Simulation summary

According to r²SCAN, strontium aluminum oxide (SrAl4O7) (C2/c) has a (∂E_g/∂T)_V at 300 K of -1.02 meV/K, a band gap ZPR at fixed lattice parameters of -708 meV and a vibrational correction to the static bandgap at 300 K without lattice expansion of -882 meV.
According to r²SCAN+rVV10, aluminum telluride (AlTe) (C2/m) (at 600 kelvin) has a third-order force as a percentage of the second-order force for classical thermal displacements of 25, a % of heat-carrying phonon scattering from 4ph processes of 16 and a percentage of lattice thermal conductivity from wave-like tunnelling of 3.